First-principles data

L12 FePt3 [Pm-3m] by PBE → unit-cell volume (Z = 1) 59.56 Å³
alpha-AgCuPO4 by r2SCAN+rVV10 → volume of the unit cell 319.2 Å³, number of atoms in the cell 28, volume per atom 11.40 Å³
InBP2 [Pmc21, #26] by r2SCAN → volume of the unit cell (8 atoms) 141.8 Å³
LaCuSe2 [P3m1, #156] by r2SCAN+rVV10 → unit cell volume 100.7 Å³, number of formula units Z 1, volume per atom 25.17 Å³
Pd5CuSn6 [P-3m1, #164] by MS2 → unit cell volume 232.1 Å³, number of atoms in the cell 12
lead metastannate [Cmcm, #63] by MACE-MPA-0+D3(BJ) (machine-learned potential) → volume of the unit cell 286.0 Å³, number of atoms in the cell 20, volume per atom 14.30 Å³
CuAl2-type Ta2Ni [I4/mcm] by SevenNet-l3i5 (machine-learned potential) → unit cell volume (Z = 4) 188.9 Å³
GaAl5Sb6 [C222, #21] by rev-vdW-DF2 → unit cell volume (Z = 2) 723.2 Å³